First-principles data

When Cr2AsSe (P-6m2, #187) is calculated with r2SCAN, the magnetic moment on the chromium atom is 3.37 μ_B, the magnetic moment on the arsenic atom is -0.25 μ_B and the magnetic moment on the selenium atom is -0.09 μ_B.
We ran r2SCAN on NbRhPt4 (Cmmm, #65) and found that its magnetic moment on the rhodium atom is 0.21 μ_B.
We ran r2SCAN on ZrTaCo4 (F-43m, #216) and found that its magnetic moment on the zirconium atom is -0.16 μ_B, its magnetic moment on the tantalum atom is -0.09 μ_B and its magnetic moment on the cobalt atom is 1.44 μ_B.
When YFe3Co2 (P6/mmm) is calculated with r2SCAN, the magnetic moment on the yttrium atom is -0.31 μ_B, the magnetic moment on the iron atom is 2.84 μ_B and the magnetic moment on the cobalt atom is 1.86 μ_B.
We ran r2SCAN on Li2NpF8 (I4/mmm, #139) and found that its magnetic moment on the neptunium atom is 0.94 μ_B.
We ran r2SCAN on Hf3Co8Ni (R3m, #160) and found that its magnetic moment on the nickel atom is 0.49 μ_B.
We ran r2SCAN on Sc3ZrSn2 (Cmmm, #65) and found that its magnetic moment on the zirconium atom is 0.70 μ_B and its magnetic moment on the tin atom is -0.06 μ_B.
We ran r2SCAN on FeCoGa (P-3m1, #164) and found that its magnetic moment on the cobalt atom is 1.42 μ_B and its magnetic moment on the gallium atom is -0.07 μ_B.
We ran r2SCAN on WZn6 (Fm-3m, #225) and found that its magnetic moment on the tungsten atom is 0.13 μ_B.
When K3MnIn3Br8 (R-3m, #166) is calculated with r²SCAN+U+rVV10, the magnetic moment on the manganese atom is 4.59 μ_B.
When RbCaFe2Cl8 (C2/m) is calculated with r²SCAN+U+rVV10, the magnetic moment on the iron atom is 3.72 μ_B.
When UNpN4 (R-3m, #166) is calculated with r2SCAN, the magnetic moment on the uranium atom is 0.06 μ_B and the magnetic moment on the neptunium atom is 1.32 μ_B.
When CsBaMnS4 (P21/m, #11) is calculated with r²SCAN+rVV10, the magnetic moment on the manganese atom is 1.84 μ_B.
We ran r2SCAN on BaSr8 (I4/mmm) and found that its magnetic moment on the barium atom is 0.05 μ_B.
When K2AgPu2S6 (C2/m, #12) is calculated with r²SCAN+rVV10, the magnetic moment on the silver atom is -0.21 μ_B and the magnetic moment on the plutonium atom is 3.98 μ_B.
We ran r²SCAN+U on CuAuF6 (P21/c) and found that its magnetic moment on the copper atom is 0.75 μ_B and its magnetic moment on the gold atom is -0.41 μ_B.